First-principles data

CsLiSeO4 in F-43m was studied in DFT-PBEsol, where its lowest optical phonon at the zone centre (negative if imaginary) equals -83.95 cm⁻¹.

cubic RuKCs2F6 in Fm-3m, no. 225 was studied in DFT (r2SCAN), where its effective density of valence states at 300 K equals 2.6e+21 per cm³, its distance to the next valence band of its spin equals 0.00 eV and its distance to the valence top of the other spin equals 0.37 eV.

trigonal boron monoselenide in P-3m1, no. 164 was studied in HSE06+BSE, where its binding energy of the lowest direct exciton equals 0.261 eV, its energy of the lowest bright exciton equals 3.637 eV, its onset of strong absorption (10 per μm) equals 3.502 eV, its reflectance at 589 nm equals 23.66 % and its refractive index at 589 nm equals 2.894.

Within hybrid DFT (HSE06), VSb2 in I4/mcm is found to have a lowest optical phonon at the zone centre (negative if imaginary) of 117.3 cm⁻¹.

orthorhombic In3O2F5 in Pnma, no. 62 was studied in hybrid DFT (HSE06), where its calculated band gap equals 3.10 eV.

Within r2SCAN with HSE06 band edges, a vacant O site (VO) in monoclinic BaAs2O6 in C2/c, no. 15 (site 8f at 0.18 0.38 0.04) (remark: further charges may be stable) is found to have a zero phonon line (hole capture at charge +1) of 2.56 eV, a relaxation energy (hole capture at charge +1) of 1.82 eV, a mean phonon energy (hole capture at charge +1) of 50 meV, a lower bound on the Huang Rhys factor (hole capture at charge +1) of 36.5 and a classical barrier to nonradiative capture (hole capture at charge +1) of 0.08 eV.

Within DFT (r2SCAN), orthorhombic MgNa2Cl4 in Pbam, no. 55 is found to have an electronic permittivity of 2.57, an ionic permittivity of 4.33, a refractive index of 1.60, a birefringence of 0.017, a reflectance below the gap of 0.054 and an electronic polarisability of 12.7 Å³ per formula unit. In experiments on it, the refractive index is 1.579 (at 589 nm, least principal value).

Within DFT (r2SCAN), monoclinic Pb2Ga4Ba3 in C2/m, no. 12 is found to have a density of states within about 0.2 eV of the Fermi level of 0.381 states/eV per atom.

Within DFT (r2SCAN), orthorhombic RhGaS3 in Pnma, no. 62 is found to have a vibrational free energy (50 K) of 46 meV/atom, a vibrational free energy (100 K) of 44 meV/atom, a vibrational free energy (200 K) of 31 meV/atom, a vibrational free energy (298 K) of 10 meV/atom, a vibrational free energy (600 K) of -97 meV/atom and a vibrational free energy (1000 K) of -296 meV/atom.

Within DFT (r2SCAN), La2TiRh3P4 in P-4m2 is found to have an interband ε2 (3 eV) of 11 and an interband ε2 (5 eV) of 9.9.

Within DFT (r2SCAN), cubic SnPtZn in F-43m, no. 216 is found to have a density of states within about 0.2 eV of the Fermi level of 0.361 states/eV per atom, a mean Fermi velocity of 11.48 10⁵ m/s, a shear modulus (Hill average) of 24.71 GPa, a Young's modulus (Hill average) of 69.42 GPa, an elastic constant C11 of 145.9 GPa and an elastic constant C12 of 108.8 GPa.

Within DFT (r2SCAN), triclinic Fe3Mg2Si3N8 in P1, no. 1 is found to have a shear modulus of 89 GPa and a Young's modulus of 231 GPa.

orthorhombic GaHg2KBr4 in Fddd, no. 70 was studied in r2SCAN+rVV10, where its electrons per atom (filled shells, Ga 4p) equals 1.7, its electrons per atom (filled shells, Br 4p) equals 5.4 and its band centre from the valence band top (filled shells, Br 4p) equals -2.00 eV.

Within DFT (r2SCAN), the 119Sn Mössbauer effect in monoclinic Sn8AgPd2 in C2/m, no. 12 is found to have a mean isomer shift against CaSnO3 or SnO2 of 2.48 mm/s.

trigonal Ni2Co7 in P-31m, no. 162 was studied in DFT (r2SCAN), where its elastic constant (C11) equals 388 GPa, its elastic constant (C12) equals 155 GPa, its elastic constant (C13) equals 112 GPa, its elastic constant (C33) equals 420 GPa, its elastic constant (C44) equals 85.2 GPa and its elastic constant (C15) equals 45.7 GPa.

bodieite (Bi2SO10Te2) was studied in DFT (r2SCAN), where its bulk modulus equals 40 GPa.